DFT results

When Co$_{3}$RhIr$_{2}$ (space group P2$_{1}$/m, monoclinic) is calculated with DFT-r2SCAN, the ΔE$_{f}$ is 0.04 eV atom⁻¹.